Computed values

We ran DFT-r2SCAN on K4P2O7 (Amm2, no. 38) and found that its theoretical density is 2.42 g/cm3 and its cohesive energy is 4.68 eV/atom. In the lab, K4P2O7 (phase not stated) shows a density of 2.33 g/cm³. When cuprite (Cu2O) (+0.5% equibiaxial strain in (001)) is calculated with DFT-PBEsol, the theoretical density is 6.263 g/cm3, the average nearest-neighbor distance ⟨d_NN⟩ is 1.833 Å, the distance from oxygen to the closest atom in its first coordination shell is 1.833 Å, the longest O–neighbour distance in the first coordination sphere is 1.833 Å and the out-of-plane strain ε_⊥ for the (001) orientation is -0.896 %. Experimentally, unstrained Cu2O (cuprite, Pn-3m) has a density of 6.1 g/cm³ (specific gravity). When CuS (F-43m, no. 216) is calculated with r2SCAN+rVV10, the theoretical density is 4.66 g/cm3, the cohesive energy is 3.88 eV/atom and the electronic DOS g(E_F) is 0.807 per eV per atom. When CuS (P63/mmc) is measured, the cohesive energy is 670.2 kJ/mol (298 K). When CuS (covellite, P63/mmc) is measured, the density is 4.7 g/cm³ (specific gravity of mineral). We ran DFT-r2SCAN on NaRh3Ga2 (P6/mmm, no. 191) and found that its theoretical density is 7.72 g/cm3, its cohesive energy is 4.17 eV/atom and its electronic DOS g(E_F) is 0.486 per eV per atom. We ran r2SCAN+U on SrCrTeO6 (C2) and found that its theoretical density is 4.93 g/cm3 and its decomposition energy (negative if stable) is 13 meV atom⁻¹. When FeVMoO7 (P-1, no. 2) is calculated with DFT-r2SCAN, the theoretical density is 3.66 g/cm3 and the cohesive energy is 5.61 eV/atom. We ran DFT-r2SCAN on CsCl-type MgRh and found that its theoretical density is 7.16 g/cm3, its decomposition energy (negative if stable) is -60 meV atom⁻¹, its cohesive energy is 4.04 eV/atom and its electronic DOS g(E_F) is 0.45 per eV per atom. We ran DFT-r2SCAN on L10 PdCd and found that its theoretical density is 10.75 g/cm3, its cohesive energy is 3.05 eV/atom and its electronic DOS g(E_F) is 0.23 per eV per atom. When Ta2WMoC3 (R3m, no. 160) (spin-unpolarized) is calculated with DFT-r2SCAN, the theoretical density is 13.73 g/cm3, the cohesive energy is 7.89 eV/atom and the electronic DOS g(E_F) is 0.334 per eV per atom. We ran DFT-r2SCAN on Cd3Sb4O12F2 (R-3m, no. 166) and found that its theoretical density is 6.44 g/cm3, its decomposition energy (negative if stable) is 5 meV atom⁻¹ and its cohesive energy is 4.02 eV/atom. When Cs2NaPd3Tl4 (R3m, no. 160) is calculated with DFT-r2SCAN, the theoretical density is 7.50 g/cm3, the cohesive energy is 2.51 eV/atom and the electronic DOS g(E_F) is 0.88 per eV per atom. We ran r2SCAN+D3 on Ti3N3Br2Cl (Pmm2, no. 25) and found that its theoretical density is 3.98 g/cm3 and its decomposition energy (negative if stable) is 2 meV atom⁻¹. When MoTcCoP4 (Cm, no. 8) is calculated with DFT-r2SCAN, the theoretical density is 6.45 g/cm3, the cohesive energy is 4.81 eV/atom and the electronic DOS g(E_F) is 0.395 per eV per atom. We ran rev-vdW-DF2 on CsBr2F (P4/mmm, no. 123) and found that its theoretical density is 3.95 g/cm3 and its decomposition energy (negative if stable) is 2 meV atom⁻¹. When Ba2CoTaSe6 (P-3m1, no. 164) is calculated with r2SCAN+rVV10, the theoretical density is 6.55 g/cm3, the decomposition energy (negative if stable) is 17 meV atom⁻¹ and the cohesive energy is 4.75 eV/atom. When Sr3(BO3)P (P63/mmc, no. 194) is calculated with DFT-PBE, the theoretical density is 3.77 g/cm3, the decomposition energy (negative if stable) is -32 meV atom⁻¹ and the cohesive energy is 5.32 eV/atom. When Mg3Co2O6 (C2/m, no. 12) (spin-unpolarized) is calculated with DFT-r2SCAN, the theoretical density is 4.55 g/cm3 and the cohesive energy is 5.08 eV/atom. When BiTaO4 (P2/c, no. 13) is calculated with DFT-r2SCAN, the theoretical density is 9.43 g/cm3, the decomposition energy (negative if stable) is 30 meV atom⁻¹ and the cohesive energy is 6.00 eV/atom. Experiment gives BiTaO4 (phase not stated) a density of 9.149 g/cm³ (from XRD lattice parameters). We ran DFT-r2SCAN on Mg3V6C2N6 (P-31m, no. 162) and found that its theoretical density is 4.98 g/cm3, its decomposition energy (negative if stable) is 41 meV atom⁻¹, its cohesive energy is 5.55 eV/atom and its electronic DOS g(E_F) is 0.34 per eV per atom. When BaRh2Pb2 (I4/mmm) is calculated with DFT-PBE, the theoretical density is 9.59 g/cm3, the decomposition energy (negative if stable) is 12 meV atom⁻¹, the cohesive energy is 4.14 eV/atom and the electronic DOS g(E_F) is 0.35 per eV per atom. We ran DFT-r2SCAN on BaPtSn (P213) and found that its theoretical density is 8.20 g/cm3, its decomposition energy (negative if stable) is -92 meV atom⁻¹, its cohesive energy is 4.62 eV/atom and its electronic DOS g(E_F) is 0.20 per eV per atom. When rhombohedral perovskite LaCuO3 is calculated with DFT-r2SCAN, the theoretical density is 7.24 g/cm3 and the cohesive energy is 5.54 eV/atom. When PbZnF6 (R-3) is calculated with DFT-r2SCAN, the theoretical density is 5.80 g/cm3, the decomposition energy (negative if stable) is -32 meV atom⁻¹ and the cohesive energy is 3.49 eV/atom. We ran DFT-r2SCAN on RhCuZn2 (Fm-3m, no. 225) and found that its theoretical density is 9.56 g/cm3, its cohesive energy is 3.38 eV/atom and its electronic DOS g(E_F) is 0.39 per eV per atom. We ran DFT-r2SCAN on Hf2Ni2H (Amm2) and found that its theoretical density is 12.11 g/cm3, its cohesive energy is 5.32 eV/atom and its electronic DOS g(E_F) is 0.437 per eV per atom. When Ca3SnGe2Te6 (Pm, no. 6) is calculated with r2SCAN+rVV10, the theoretical density is 5.13 g/cm3, the decomposition energy (negative if stable) is 36 meV atom⁻¹ and the cohesive energy is 3.77 eV/atom. We ran r2SCAN+rVV10 on Rb4SbBr (P4/mmm, no. 123) and found that its theoretical density is 3.05 g/cm3, its decomposition energy (negative if stable) is 55 meV atom⁻¹ and its cohesive energy is 2.22 eV/atom. We ran DFT-r2SCAN on Th2AlBi (Fm-3m, no. 225) and found that its theoretical density is 10.09 g/cm3, its decomposition energy (negative if stable) is 353 meV atom⁻¹, its cohesive energy is 4.67 eV/atom and its electronic DOS g(E_F) is 1.49 per eV per atom. When Ba4Ti3Si3O16 (Pc, no. 7) is calculated with DFT-r2SCAN, the theoretical density is 4.37 g/cm3, the decomposition energy (negative if stable) is 19 meV atom⁻¹ and the cohesive energy is 6.44 eV/atom. When ScNbC2 (P63/mmc, no. 194) is calculated with DFT-r2SCAN, the theoretical density is 5.71 g/cm3, the cohesive energy is 7.05 eV/atom and the electronic DOS g(E_F) is 0.16 per eV per atom. When RbPt3Hg5 (P6/mmm) is calculated with DFT-r2SCAN, the theoretical density is 13.38 g/cm3, the cohesive energy is 2.43 eV/atom and the electronic DOS g(E_F) is 0.40 per eV per atom. We ran DFT-r2SCAN on HfIrSn (F-43m, no. 216) and found that its theoretical density is 12.81 g/cm3, its cohesive energy is 6.38 eV/atom and its electronic DOS g(E_F) is 1.18 per eV per atom.